Simulation summary

At the r²SCAN+U level, BaNd$_{2}$CoO$_{5}$ (Immm) shows a Pugh's ductility index (B/G) of 2.23, a speed of longitudinal sound waves of 5.47 km s⁻¹, a transverse elastic wave velocity v$_{t}$ of 2.90 km s⁻¹, a v$_{m}$ of 3.24 km s⁻¹, a T$_{Debye}$ of 391 K and a minimum lattice contribution to the thermal conductivity of 1.0 W m-1 K-1. According to r2SCAN, ScHfAu (P4mm) (remark: metallic, and in good metals electrons carry most of the heat) has a Pugh's ductility index (B/G) of 2.23, a speed of longitudinal sound waves of 3.91 km s⁻¹, a transverse elastic wave velocity v$_{t}$ of 2.07 km s⁻¹, a v$_{m}$ of 2.32 km s⁻¹, a T$_{Debye}$ of 252 K and a minimum lattice contribution to the thermal conductivity of 0.60 W m-1 K-1.